Simulation summary

1. HfCoP (space group Pnma): r2SCAN+rVV10 volume of the conventional unit cell (Z = 4) 159.5 Å³
2. HfFeAl (space group Cmcm): r2SCAN volume of the conventional unit cell 377.0 Å³, number of atoms in the cell 24
3. tetragonal diiron boride: LDA volume of the conventional unit cell (Z = 4) 98.76 Å³, volume per atom 8.230 Å³
4. AuCu4Sn (space group F-43m): PBEsol volume of the conventional unit cell 333.9 Å³, number of formula units Z 4
5. ordered HgS0.5Te0.5 (space group R3m): PBE volume of the conventional unit cell (hexagonal axes, 12 atoms) 380.5 Å³, volume per atom 31.71 Å³
6. AgZn7Ta16O48 (space group C2/m): r2SCANh volume of the conventional unit cell 1656 Å³, number of formula units Z 2
7. Na3Ba3BiAs2 (space group P-62m): r2SCAN+rVV10 volume of the conventional unit cell 285.3 Å³, number of formula units Z 1
8. Hf5GaSn3 (space group P63/mcm): r2SCAN volume of the conventional unit cell 371.9 Å³, number of formula units Z 2
9. LuHfZr2 (space group Cmmm): r2SCAN volume of the conventional unit cell 192.4 Å³, number of atoms in the cell 8
10. Li4SrSi2 (space group R-3m): r2SCAN volume of the conventional unit cell (hexagonal axes, Z = 3) 423.1 Å³, volume per atom 20.15 Å³
11. Mo6CuAl (space group Pm-3): HSE12s volume of the conventional unit cell 117.1 Å³, number of atoms in the cell 8, volume per atom 14.63 Å³
12. MgZnO2 (space group Cm): rigid-ion Morse (force field) volume of the conventional unit cell 189.5 Å³, number of formula units Z 4
13. Ta3ReB4 (space group Pmm2): PBE volume of the conventional unit cell (8 atoms) 88.08 Å³
14. AlB6N6P (space group Fmm2): LDA volume of the conventional unit cell 567.1 Å³, number of atoms in the cell 56
15. PtMg2 (space group Fm-3m): MACE-MPA-0 (machine-learned potential) volume of the conventional unit cell (12 atoms) 244.8 Å³
16. Ba2InTaO6 (barium indium tantalate) (space group P4/mmm): PBEsol volume of the conventional unit cell 142.3 Å³, number of atoms in the cell 10